First-principles data

r2SCAN predicts that Cs₂NaAu₃C₆N₆ [#194] has a nearest-neighbour C–N distance of 1.16 Å, a nearest-neighbour Au–C distance of 1.97 Å, a nearest-neighbour Na–N distance of 2.46 Å and a nearest-neighbour Cs–N distance of 3.26 Å.
r2SCAN+rVV10 predicts that ScBiK₂Se₄ [#10] has a Bader volume averaged over K sites of 21.3 Å3, a Bader volume averaged over Bi sites of 23.2 Å3, a Bader volume averaged over Sc sites of 11.3 Å3 and a Bader volume averaged over Se sites of 36.5 Å3.
r2SCAN+rVV10 predicts that La2OCl3 [C2/m] has a formation energy of -3.05 eV per atom.
r2SCAN predicts that IrNiSi₂ [#25] has a partial DOS of Ni 3d states at E_F per eV and Ni atom of 0.26, a partial DOS of Ir 5d states at E_F per eV and Ir atom of 0.42 and a partial DOS of Si 3p states at E_F per eV and Si atom of 0.16.